Simulation summary

orthorhombic Ti₃Ga₂Al (#65) / DFT (r2SCAN) / CIELAB lightness: 75 / CIELAB red-green coordinate a*: 1 / CIELAB b*: 0.00 / CIE 1976 a,b chroma: 1